First-principles data

According to r²SCAN, Sr4SbAs3H4 (space group Cm) has a density ρ of 4.137 g/cm^3, a mean distance to the closest neighbouring atom of 1.980 Å, a lattice parameter a of 8.910 Å, a cell parameter along the b axis of 9.709 Å, a c-axis lattice parameter of 7.438 Å and a β (conventional cell) of 119.0 deg.
At the r2SCAN+rVV10 level, amorphous Ti50Al30Hf20 oxide (remark: a learned potential made the glass) shows a density ρ of 5.06 g/cm^3.
According to r²SCAN, ScTaSn (space group P4/nmm) (remark: elastically unstable) has a density ρ of 8.86 g/cm^3.
According to r2SCAN+U, triclinic Ni₂O₅W (space group P1̄, #2) has a density ρ of 7.52 g/cm^3 and an energy above the convex hull of competing phases of 46 meV atom⁻¹.
At the r2SCAN+rVV10 level, orthorhombic AlAsSeZn (space group Pmm2, #25) shows a density ρ of 4.52 g/cm^3 and a cohesion energy of 3.48 eV/atom.
At the r²SCAN level, rhombohedral Li₂NiO₅Sc₂ (space group R3m, #160) shows a density ρ of 4.03 g/cm^3, an energy above the convex hull of competing phases of 79 meV atom⁻¹ and a cohesion energy of 5.76 eV/atom.
At the r2SCAN+rVV10 level, orthorhombic GaNO₆Zn₂ (space group Ima2, #46) shows a density ρ of 4.47 g/cm^3, an energy above the convex hull of competing phases of 78 meV atom⁻¹ and a cohesion energy of 4.10 eV/atom.
According to r2SCAN+rVV10, tetragonal tin diselenide (space group I4̄2d, #122) has a density ρ of 5.03 g/cm^3, an energy above the convex hull of competing phases of 67 meV atom⁻¹ and a cohesion energy of 3.33 eV/atom. When SnSe2 (P-3m1) is measured, the cohesive energy is 3.03 eV per atom (heats of formation). When SnSe2 (trigonal, P-3m1) is measured, the density is 6.01 g/cm³.
At the r²SCAN level, monoclinic AuCuNi₈ (space group C2/m, #12) shows a density ρ of 10.67 g/cm^3, a mean distance to the closest neighbouring atom of 2.432 Å, a lattice parameter a of 4.328 Å, a cell parameter along the b axis of 12.82 Å, a c-axis lattice parameter of 4.325 Å and a β (conventional cell) of 108.7 deg.
According to r²SCAN, monoclinic InVO4 (space group C2/m) has a density ρ of 4.60 g/cm^3, an energy above the convex hull of competing phases of 24 meV atom⁻¹ and a cohesion energy of 5.33 eV/atom. Experimentally, InVO4 (phase not stated) has a density of 4.61 g/cm³ (crystalline phase).
At the r²SCAN level, tetragonal AlHfNaO₄ (space group I4̄, #82) shows a density ρ of 4.299 g/cm^3, a mean distance to the closest neighbouring atom of 1.875 Å, a lattice parameter a of 5.245 Å, a c-axis lattice parameter of 8.213 Å and an average of the 4 shortest interatomic distances from the Hf site of 1.950 Å.
According to r2SCAN+rVV10, amorphous Sb37S63 (remark: a learned potential made the glass) has a density ρ of 4.00 g/cm^3.